{"compound": "AuBi", "space_group": "Fm-3m", "system": "(110) surface, 10.3 Å film", "method": "r2SCAN meta-GGA", "density of states within about 0.2 eV of the Fermi level [states/eV per atom]": 0.608}
{"compound": "CrVTe4", "space_group": "C2/m", "method": "r2SCAN+rVV10", "mean Bader charge (Cr) [e]": 0.93, "mean Bader charge (V) [e]": 1.14, "mean Bader charge (Te) [e]": -0.52}
{"compound": "corundum (Al2O3)", "system": "(N(O) + Zr(Al)) complex", "method": "HSE06 hybrid DFT", "net spin moment (charge +2) [μB]": 0, "net spin moment (charge +1) [μB]": 1, "net spin moment (charge 0) [μB]": 0, "net spin moment (charge -1) [μB]": 1, "net spin moment (charge -2) [μB]": 0}
{"compound": "trigonal CaTiTeO6", "space_group": "P312", "method": "r2SCAN meta-GGA", "rms displacement at 298 K (Ca, c) [Å]": 0.078, "rms displacement at 298 K (Ca, perpendicular to c) [Å]": 0.092, "rms displacement at 298 K (Ti, c) [Å]": 0.101, "rms displacement at 298 K (Ti, perpendicular to c) [Å]": 0.067, "rms displacement at 298 K (Te, c) [Å]": 0.074, "rms displacement at 298 K (Te, perpendicular to c) [Å]": 0.062}
{"compound": "wolframite-type NiMoO4", "system": "+2.4% uniaxial deformation along [100]", "method": "HSEsol", "remark": "not the ground state", "magnetic moment [μB/atom]": 0.33}
{"compound": "paranatrolite (Na2Al2Si3O10·3H2O)", "method": "r2SCAN meta-GGA", "elastic constant (C44) [GPa]": 45.7, "elastic constant (C55) [GPa]": 28.3, "elastic constant (C66) [GPa]": 25.0, "elastic constant (C15) [GPa]": -5.6, "elastic constant (C25) [GPa]": -5.9, "elastic constant (C35) [GPa]": -0.6}
{"compound": "monoclinic calcium oxide (CaO2)", "space_group": "C2/c", "method": "r2SCAN meta-GGA", "hole mass (at 16° from a) [m_e]": 1.6, "hole mass (along b) [m_e]": 4.2, "hole mass (at 16° from the normal to the ab plane) [m_e]": 5.4}
{"compound": "orthorhombic Sr2Ni2Ir intermetallic", "space_group": "Immm", "method": "r2SCAN meta-GGA", "net spin moment (with spin-orbit coupling) [μB per formula unit]": 0.22}
{"compound": "tetragonal Sc3Co2Ru intermetallic", "space_group": "P4/mmm", "method": "r2SCAN meta-GGA", "Curie Weiss temperature [K]": 432}
{"compound": "monoclinic Sr3Ag3Zn intermetallic", "space_group": "C2/m", "method": "r2SCAN meta-GGA", "formation energy [eV/atom]": -0.28}
{"compound": "monoclinic calcium copper uranium sulfide (Ca2Cu2US5)", "space_group": "C2/m", "method": "r2SCAN meta-GGA", "energy above hull [meV/atom]": 26, "cohesive energy [eV/atom]": 4.82, "density [g/cm³]": 4.87, "formation energy with spin-orbit coupling [eV/atom]": -1.599}
{"compound": "orthorhombic InGa4As2Sb3", "space_group": "Imm2", "system": "biaxially strained by +1% in the (001) plane", "method": "HSE06 hybrid DFT", "calculated smallest direct gap [eV]": 0.395, "energy relative to the unstrained cell [meV/atom]": 1.614, "mean in-plane stress, positive in tension [GPa]": 0.925}
{"compound": "ZnSc2Se4", "space_group": "Fd-3m", "method": "r2SCAN meta-GGA", "energy above hull [meV/atom]": 14, "cohesive energy [eV/atom]": 4.44, "density [g/cm³]": 4.70}
{"compound": "melt-quenched amorphous O-W (25 at.% W, balance O)", "system": "As(W), mean over sites, Fermi level at the valence band's top, against black As and bcc W", "method": "r2SCAN meta-GGA", "remark": "the same calculation in HSE06 failed its lab check; a learned potential made the glass", "formation energy (charge 0) [eV]": 5.95, "formation energy (charge -1) [eV]": 6.36, "formation energy (charge -2) [eV]": 9.12, "formation energy (charge -3) [eV]": 11.13}
{"compound": "Ba2Pd3Ga2", "space_group": "C2/m", "method": "r2SCAN meta-GGA", "unscreened plasma energy of free electrons [eV]": 3.25, "least unscreened plasma energy over polarisations [eV]": 1.89, "lowest plasmon [eV]": 8.61, "plasmonic quality −ε1/ε2 at 633 nm": 0.20, "sunlight absorbed by an opaque piece [%]": 45, "daylight through a 10 nm film [%]": 40}
{"compound": "YPO4", "space_group": "P6222", "method": "DFT (PBEsol)", "electron effective mass [m_e]": 0.62}
{"compound": "orthorhombic mercury cadmium sulfide (HgCdS2)", "space_group": "Pna2_1", "system": "V(S), site at 0.08 0.62 0.63, multiplicity 4, Wyckoff letter a", "method": "DD-RSH-CAM", "remark": "further charges may be stable", "transition level above valence band (+2/0) [eV]": 1.18, "transition level below conduction band (+2/0) [eV]": 0.52}
{"compound": "tetragonal TiAl(110) grown on cubic Li2S(111)", "method": "r2SCAN+rVV10", "remark": "this method failed a lab check: work of separation", "work of separation [J/m²]": 0.516}
{"compound": "HfGeO4", "space_group": "I41/amd", "method": "r2SCAN+SOC", "valence spin splitting [meV]": 0.00, "valence spin splitting coefficient α [eV Å]": 0.00, "conduction spin splitting [meV]": 0.00, "conduction spin splitting coefficient α [eV Å]": 0.00}
{"compound": "rhombohedral nickel platinum phosphide (NiPt3P8)", "space_group": "R-3", "method": "r2SCAN meta-GGA", "bulk modulus [GPa]": 178}
{"compound": "monoclinic Ti2CoPt intermetallic", "space_group": "P2/m", "method": "r2SCAN meta-GGA", "resistivity times mean free path along worst axis [×10⁻¹⁶ Ω m²]": 35.8, "spin polarisation of current [%]": 6}
{"compound": "kyanite (Al2SiO5)", "space_group": "P-1", "system": "Ti on Al's site, site 2i at 0.45 0.7 0.7, in the growth that favours it most", "method": "r2SCAN with HSE06 band edges", "formation energy with Fermi level at valence band top (charge +1) [eV]": -3.19, "formation energy with Fermi level at valence band top (charge -1) [eV]": 6.88, "formation energy with Fermi level at valence band top (charge -2) [eV]": 14.93, "formation energy with Fermi level at valence band top (charge -3) [eV]": 22.48}
{"compound": "monoclinic Ga5P3Se3", "space_group": "Cc", "method": "r2SCAN+rVV10", "calculated least direct gap [eV]": 1.74}
{"compound": "double perovskite Ca2TiSiO6", "system": "free carriers (electrons)", "method": "r2SCAN+SOC", "Seebeck coefficient at 900 K (doping 1e+18 per cm³) [μV/K]": -820, "Seebeck coefficient at 900 K (doping 1e+19 per cm³) [μV/K]": -622, "Seebeck coefficient at 900 K (doping 1e+20 per cm³) [μV/K]": -424, "Seebeck coefficient at 900 K (doping 1e+21 per cm³) [μV/K]": -231}